Calculated properties

Compound  Space group  Case  Functional  Energy relative to bcc [meV atom⁻¹]
cubic Li  Im-3m  initialized in the I-43d phase  PET-OMat-S (machine-learned potential)  0.00
Na  Fm-3m  -  EAM (force field)  -3.23